When monoclinic yttrium aluminum chloride Y4AlCl5 [C2/m] is calculated with r2SCAN meta-GGA, the enthalpy of formation is -1.8 eV atom⁻¹. We ran r2SCAN meta-GGA on monoclinic Co4GeN [C2/c] and found that its Co 3d projected DOS at the Fermi level (states/eV per Co atom) is 0.65, its Ge 4s projected DOS at the Fermi level (states/eV per Ge atom) is 0.019, its Ge 4p projected DOS at the Fermi level (states/eV per Ge atom) is 0.088 and its N 2p projected DOS at the Fermi level (states/eV per N atom) is 0.099. When Ta2Ru3Pt3 [Pmmm] is calculated with r2SCAN meta-GGA, the 400–700 nm absorption cross section per volume of a sphere in water in the small-particle limit is 6.6 μm²/μm³ and the 700–1350 nm absorption cross section per volume of a sphere in water in the small-particle limit is 3.3 μm²/μm³. We ran HSE06 hybrid DFT on cubic Y2ZnIn intermetallic [Fm-3m] (remark: doubtful: it includes the strain energy of another functional's geometry) and found that its enthalpy of formation is -0.5 eV atom⁻¹. When orthorhombic FeCu5 intermetallic [Amm2] is calculated with r2SCAN meta-GGA, the net spin moment is 0.0 μB per atom. We ran r2SCAN meta-GGA on orthorhombic scandium platinum silicide Sc3Pt4Si4 [Immm] and found that its 400–700 nm absorption cross section per volume of a sphere in water in the small-particle limit is 12 μm²/μm³ and its 700–1350 nm absorption cross section per volume of a sphere in water in the small-particle limit is 4.0 μm²/μm³. When europium-151 Mössbauer spectra of pyrochlore Eu2Ir2O7 is calculated with r2SCAN meta-GGA, the europium isomer shift referenced to EuF3 is -1.6 mm/s. When a Be dopant on a B site in zinc-blende boron nitride is calculated with HSE06 hybrid DFT (remark: shallow levels aren't counted), the equilibrium charge state over the whole gap is -1 e. We ran PBE0 on a defect pair of a Li dopant on a Ga site and the H interstitial in monoclinic gallium(III) oxide and found that its (+/0) level relative to the valence band maximum is 1.43 eV and its (0/-) level relative to the valence band maximum is 1.72 eV. We ran r2SCAN meta-GGA on monoclinic ordered Mg0.25Zn0.75S [Pm] and found that its largest thickness-shear coupling k² is 1.9 %, its highest transverse thin-film piezoelectric coefficient e_31,f is 0.28 C m⁻² and its energy-harvesting figure of merit FOM_max is 1.1 GPa. When Ag2Ti4O9 [C2/m] is calculated with HSE06 hybrid DFT, the theoretical direct band gap is 3.19 eV and the theoretical band gap with SOC is 3.15 eV. We ran r2SCAN meta-GGA on CaBi2PdO6 [R3] and found that its wavenumber ν̃ of the most intense IR line is 477 cm^-1, its integrated molar absorption coefficient of the strongest IR band is 1307 km/mol, its total IR intensity is 8472 km/mol and its max. polar LO freq. is 650 cm^-1. When tetragonal AgInS2(101)/cuprite Cu2O(110) is calculated with r2SCAN+rVV10, the work of separation per unit area is 1.01 J m-2, the smallest cross-interface atomic separation is 2.10 Å and the interface dipole potential step ΔV is 0.314 eV. We ran vdW-DF-cx on monoclinic osmium gallium oxide OsGaO4 [P21/c] ((100) plane strained biaxially by +1%) and found that its DOS within ~0.4 eV of E_F is 0.556 states/eV per atom. When monoclinic Ge3MoO6 [C2/c] is calculated with r2SCAN+rVV10, the B_0 is 26 GPa. When triclinic LiSmW2O8 (lithium samarium tungstate) [P-1] is calculated with r2SCAN meta-GGA, the B_0 is 89 GPa. We ran r2SCAN meta-GGA on rhombohedral rubidium lutetium oxide RbLuO2 [R-3m] and found that its D_calc is 7.48 g/cm3, its energy relative to competing phases is -98 meV atom⁻¹ and its cohesive energy E_c is 5.64 eV atom⁻¹. In experiments on it, the density is 7.6 g/cm³. When cubic barium manganese titanium oxide Ba2MnTiO6 [Fm-3m] is calculated with r2SCAN+U, the energy above the hull (EAH) is 64 meV atom⁻¹ and the D_calc is 6.38 g/cm3. When monoclinic lutetium titanium oxide LuTiO3 [Cc] is calculated with r2SCAN+U, the magnetization is 0.064 T. We ran r2SCAN+U on orthorhombic AlMn2O7Sr2Y [Ima2] and found that its hole effective mass along [001] is 2.8 m_e and its effective hole mass parallel to b is 3.0 m_e. We ran r2SCAN meta-GGA on Eu2P3O10 [Cm] and found that its modulus of elasticity in shear is 39.9 GPa, its Young's modulus (Y) is 103 GPa, its Poisson's ratio ν is 0.29, its D_calc is 4.89 g/cm3, its incompressibility K is 81.1 GPa and its universal anisotropy index (5G_V/G_R + K_V/K_R − 6) is 0.29. When monoclinic bismuth platinum fluoride BiPtF7 [P21/c] is calculated with r2SCAN meta-GGA, the principal EFG component V_zz at the Bi site is -13.0 ×10²¹ V/m², the Bi quadrupolar asymmetry parameter η_Q is 0.31, the unsigned quadrupole coupling constant (QCC) of Bi is 132 MHz and the highest NQR transition frequency for Bi is 21.9 MHz. We ran r2SCAN meta-GGA on orthorhombic VNi intermetallic [Cmmm] and found that its DOS within ~0.2 eV of E_F is 1.255 states/eV per atom and its mean magnitude of the group velocity on the Fermi surface is 2.140 10⁵ m/s. We ran r2SCAN+rVV10 shifted to the HSE06 gap on C8H10N4O2 [P21/c] and found that its RI at 589 nm (37° from the c axis) is 1.69, its b-axis refractive index at 589 nm is 1.94 and its n (λ = 589 nm, E at 17° to a) is 2.20.